Simulation summary

Compound; Symmetry; Theory; Result
cubic AlAs; -; GFN1-xTB (tight binding); "cell volume V 173.7 Å³; number of atoms in the cell 8"
AgAuSn; F-43m; DFT (LDA); "cell volume V 253.2 Å³; number of formula units Z 4; volume per atom 21.10 Å³"
AcBiO3; P4/nmm; r²SCAN+rVV10; "cell volume V (Z = 2) 175.5 Å³; volume per atom 17.55 Å³"
Ti2NbVO8; Pmmm; DFT-PBE; cell volume V (12 atoms) 130.8 Å³
cubic Laves phase Co2Hf; -; PET-OMATPES (a learned potential that was trained on r²SCAN), at its own relaxed structure and not DFT's; cell volume V (Z = 8) 326.2 Å³
As2CoNi; Pnnm; DFT-PBEsol; "cell volume V (Z = 2) 109.9 Å³; volume per atom 13.74 Å³"
BiSi3; Im-3m; PET-OMat-S (machine-learned potential); "cell volume V (Z = 2) 169.8 Å³; volume per atom 21.23 Å³"
MgN5Sc2Zr2; I4/mmm; DFT-PBEsol; "cell volume V 225.4 Å³; number of formula units Z 2"